DFT results

- Ge2 Mg1 Y2 (#127): PBEsol unit cell volume 217.2 Å³, number of formula units Z 2
- Ni2GeSi (P21): PET-OMat-S (machine-learned potential) unit cell volume 98.65 Å³, number of atoms in the cell 8
- Al1 Mn3 Ni4 (#229): optB88-vdW unit cell volume (Z = 2) 195.2 Å³, volume per atom 12.20 Å³
- Co6 V7 (#166): MEAM (force field) unit cell volume (hexagonal axes, 39 atoms) 478.1 Å³, volume per atom 12.26 Å³